{"compound": "Mg4SnGeO8", "space_group": "P3m1", "method": "SCAN+rVV10", "electron effective mass [electron masses]": 0.38}